amorphous Al2O3, interstitial Ni, mean over sites by HSE06 hybrid DFT (remark: this method failed its lab check; a learned potential made the glass) → effective electron–electron correlation energy U (charge state +2) 2.65 eV, effective electron–electron correlation energy U (charge state +1) 1.72 eV
In–Ga–Zn–O glass (14.3 at.% In, 14.3 at.% Ga, 14.3 at.% Zn and 57.1 at.% O), sulfur dopant on an oxygen site, arithmetic mean over sites by HSE06 hybrid DFT (remark: this method failed its lab check; a learned potential made the glass) → effective electron–electron correlation energy U (charge state +1) -1.54 eV